Computed values

Q: What does DFT (r2SCAN) give for SnGeSi₄N₈ (space group Pm, no. 6)?
A: The electron effective mass m* is 0.44 m_e.

Task: estimate the vdW-DF3-opt2 result for In₃Al₂P₃As₂ (space group Cm, no. 8).
Answer: electron effective mass m* 0.08 m_e

Q: What does r2SCAN+rVV10 give for C12H9BrCl2N2O4 (space group P-1)?
A: The electron effective mass m* is 16.00 m_e.

Task: estimate the AK13 result for Be₄Mg₃Se₂Te₅ (space group R3m, no. 160).
Answer: electron effective mass m* 0.44 m_e

Task: estimate the DFT (PBEsol) result for Cd₃Mg₂SeTe₄ (space group I4̄m2, no. 119).
Answer: electron effective mass m* 0.10 m_e

Task: estimate the optB86b-vdW+U result for Mg₂Ta₂O₇ (space group C2/m, no. 12).
Answer: electron effective mass m* 1.74 m_e

Q: What does hybrid DFT (HSE06) give for BaSr2MgP2O (space group I4mm) (remark: doubtful)?
A: The electron effective mass m* is 0.35 m_e.

Q: What does r2SCAN+rVV10 give for MgPTe₃ (space group R3̄, no. 148)?
A: The electron effective mass m* is 0.71 m_e.

Task: estimate the DFT (PBEsol) result for Zn₃MoO₆ (space group R3̄, no. 148).
Answer: electron effective mass m* 0.90 m_e

Task: estimate the DFT (r2SCAN) result for Mg₂SnGeN₄ (space group Pmn2₁, no. 31).
Answer: electron effective mass m* 0.21 m_e

Q: What does DFT (LDA) give for epsilon-TeI₄?
A: The electron effective mass m* is 1.18 m_e.

Q: What does optB86b-vdW give for Na₂AcYSe₄ (space group P2/m, no. 10) (remark: doubtful)?
A: The electron effective mass m* is 0.52 m_e.

Task: estimate the DFT (r2SCAN) result for Cs₄BeAs₂ (space group R3̄m, no. 166).
Answer: electron effective mass m* 0.33 m_e

Q: What does r2SCAN+U give for Ba₆Co₆O₁₆F (space group Cm, no. 8)?
A: The electron effective mass m* is 21.00 m_e.

Task: estimate the r2SCAN+rVV10 result for SrBiCuSe₃ (space group P2₁/m, no. 11).
Answer: electron effective mass m* 0.34 m_e

Task: estimate the r2SCAN+rVV10 result for HoPSe4 (space group P-1).
Answer: electron effective mass m* 0.74 m_e

Q: What does r2SCAN+U+rVV10 give for CsMgNiCl₆ (space group C2, no. 5)?
A: The electron effective mass m* is 6.40 m_e.

Q: What does r2SCAN+rVV10 give for Gd₂SiI₂ (space group P3̄m1, no. 164)?
A: The electron effective mass m* is 0.37 m_e.

Q: What does r2SCAN+rVV10 give for ordered K₀.₂Na₀.₈I (space group Immm, no. 71)?
A: The electron effective mass m* is 0.30 m_e.

Q: What does HISS+SOC give for MgCd₂Te₃ (space group C2, no. 5) (sheared by +3% between the [100] and [010] axes)?
A: The electron effective mass m* is 0.12 m_e.

Q: What does DFT (r2SCAN) give for Mg2GaTaN4 (space group Pmn21)?
A: The electron effective mass m* is 1.30 m_e.

Task: estimate the r2SCAN+U result for Li2CdFeCl6 (space group P1).
Answer: electron effective mass m* 5.10 m_e

Task: estimate the DFT (LDA) result for Sr₂Ca₂Bi₂S (space group I4/mmm, no. 139).
Answer: electron effective mass m* 0.06 m_e

Q: What does r2SCAN+rVV10 give for Zn₃In₂Se₆ (space group R3, no. 146)?
A: The electron effective mass m* is 0.15 m_e.

Task: estimate the DFT (r2SCAN) result for orthorhombic BaCu₂Se₂.
Answer: electron effective mass m* 0.28 m_e

Q: What does DFT (r2SCAN) give for NaTl₃Cr₂O₈ (space group P3̄m1, no. 164)?
A: The electron effective mass m* is 2.00 m_e.

Task: estimate the GAM result for ScN (space group P4₂/mnm, no. 136).
Answer: electron effective mass m* 0.56 m_e

Q: What does DFT (PBEsol) give for CsNa₂LaCl₆ (space group R3, no. 146) (remark: doubtful)?
A: The electron effective mass m* is 8.05 m_e.

Task: estimate the r2SCAN+rVV10 result for BaSr₂PbCl₈ (space group Pmmm, no. 47).
Answer: electron effective mass m* 1.30 m_e

Task: estimate the DFT (r2SCAN) result for Rb₅Tl₃O (space group Cmcm, no. 63).
Answer: electron effective mass m* 0.56 m_e

Task: estimate the r2SCAN+rVV10 result for C₁₆H₁₈N₂O₃ (space group P2₁, no. 4).
Answer: electron effective mass m* 2.90 m_e

Q: What does DFT (r2SCAN) give for Pr2Ta2O7Cl2 (space group C2/m)?
A: The electron effective mass m* is 3.20 m_e.